According to HSE06+BSE, SrSbAsO₆ (P3̄1m, no. 162) has a binding energy of the lowest direct exciton of 0.798 eV, a reflectance at 589 nm of 10.30 % and a refractive index at 589 nm of 1.946.
According to HSE06+BSE, Al₄S₄TeSe (Imm2, no. 44) has a binding energy of the lowest direct exciton of 0.517 eV and a refractive index at 589 nm with excitons of 2.458.
When unstrained Sr2Nb2O7 (Cmc21) is measured, the refractive index is 2.06 (at 589 nm, least principal value). At the HSE06+BSE level, Sr2Nb2O7 (C2/m) (on the lattice of Ca2Nb2O7) shows a binding energy of the lowest direct exciton of 1.482 eV, an energy of the lowest bright exciton of 4.416 eV and a refractive index at 589 nm with excitons of 1.980.
At the HSE06+BSE level, Sr2ScPO6 (Fm-3m) shows a binding energy of the lowest direct exciton of 0.744 eV and a refractive index at 589 nm with excitons of 1.997.
According to HSE06+BSE, NaNbO3 (Pm-3m) (at 4 GPa) has a binding energy of the lowest direct exciton of 0.301 eV, an energy of the lowest bright exciton of 3.568 eV and a refractive index at 589 nm with excitons of 2.475.
At the HSE06+BSE level, NbInF₆ (Fm3̄m, no. 225) shows a binding energy of the lowest direct exciton of 1.775 eV.
According to G0W0+BSE, NbCsRb₂O₄ (I4̄2m, no. 121) has a binding energy of the lowest direct exciton of 0.856 eV and a refractive index at 589 nm with excitons of 1.712.
According to HSE06+BSE, TlAgGeF₆ (P312, no. 149) (biaxial ε∥ = -3%, (0001) plane) has a binding energy of the lowest direct exciton of 2.208 eV and a refractive index at 589 nm with excitons of 1.655.